DFT results

MnP-type PdSn, (101) face; r²SCAN (remark: on (101), next to Pd); ΔE‡_diss from H2(g) (r²SCAN): 0.49 eV; DFT-r2SCAN transition-state energy for bond cleavage in H2: 0.49 eV